Compound, Symmetry, Method, Result
WReFeB6, Pnma, r²SCAN, unit cell volume (Z = 4) 317.5 Å³
tetragonal Cr₂Rh₅Pt, #139, PET-OMat-S (machine-learned potential), cell volume V 221.2 Å³; number of atoms in the cell 16